DFT (r2SCAN) gives tetragonal Pt3Ni5 in #123 a total spin moment of 4.87 μB per formula unit.
r²SCAN+U gives orthorhombic SrThTi2O6 in #26 a total spin moment of 0.00 μB per formula unit.
r²SCAN+rVV10 gives tetragonal CuBS2 in #122 a total spin moment of 0.00 μB per formula unit.
DFT (PBEsol) predicts that orthorhombic Co2Ni in #62 has a total spin moment of 3.89 μB per formula unit.
optB88-vdW gives cubic FeLi3 in #221 (remark: another spin order may be lower) a total spin moment of 2.40 μB per formula unit.
r²SCAN+rVV10 gives orthorhombic Na2ZnBr4 in #62 a total spin moment of 0.00 μB per formula unit.
r²SCAN+rVV10 predicts that Cs2La3BiTe4 in Cmmm has a total spin moment of 0.00 μB per formula unit.
r²SCAN+rVV10 gives monoclinic TlY2Cl7 in #14 a total spin moment of 0.00 μB per formula unit.